With PET-OMAD-S+D3(BJ) (machine-learned potential), we obtain for Be₄KLi₂NaP₄ in C2/m an energy of formation of -0.49 eV per atom.
Calculations on Cl₂Cs₂I₄Nb in I4/mmm with r²SCAN+rVV10 yield a calculated least direct gap of 0.63 eV and a calculated band gap with spin-orbit coupling of 0.61 eV.
With r²SCAN+U, we obtain for TiMoF₆ (titanium molybdenum fluoride) in C2/m (remark: has imaginary modes) a most imaginary phonon frequency of -59 cm-1, a highest phonon frequency of 673 cm-1 and a highest longitudinal phonon frequency at gamma of 671 cm-1.
With DD-r²SCANH, we obtain for BaO₈Se₂Tl₂ in R3̄m (strained +1.8% in shear between [0001] and [112̄0]) a calculated smallest direct gap of 7.048 eV.
With r²SCAN+rVV10 with HSE06 band edges, we obtain for I-43d Bi4Si3O12(110) on F-43m AlAs(110) a valence offset (film less substrate) of -2.00 eV and a conduction offset (film less substrate) of 0.855 eV.
With r2SCAN, we obtain for HfCoAs (hafnium cobalt arsenide) in F4̄3m (T = 300 K) a frequency below which heat is carried (50%) of 73 cm-1 and a frequency below which heat is carried (90%) of 192 cm-1.
Calculations on SrCaMgP₂ (strontium calcium magnesium phosphide) in Cmc2₁ (T = 600 K) with r²SCAN+rVV10 yield a lattice thermal conductivity (a) of 2.3 W/(m K), a lattice thermal conductivity (b) of 1.3 W/(m K) and a lattice thermal conductivity (c) of 1.7 W/(m K).
With mTASK, we obtain for La₂SbSe in R3̄m a calculated band gap of 0.00 eV.
When ZnSe (F-43m) is measured, the formation enthalpy is -170.3 kJ/mol. Calculations on ZnSe (zinc selenide) with PET-OMat (a learned potential that was trained on PBE), at its own relaxed structure and not DFT's yield an energy of formation of -0.71 eV per atom.
Calculations on Gd₃InO₆ (gadolinium indium oxide) in R3̄ with r2SCAN yield a largest spin moment within a sphere of 6.84 μB.
Calculations on CdIn₂Se₄ (cadmium indium selenide) in I4̄2m with r²SCAN+rVV10 yield a hole mass (in the ab plane) of 0.67 m_e and a hole mass (along c) of 1.0 m_e.
Calculations on AsOThTi in P4/nmm with r2SCAN yield a nearest neighbours (Th–O) of 2.40 Å and a nearest neighbours (Ti–As) of 2.66 Å.